Computed values

We ran PET-OMat-S (machine-learned potential) on Zn2LaMg2 in Fmmm and found that its unit cell volume (20 atoms) is 463.2 Å³.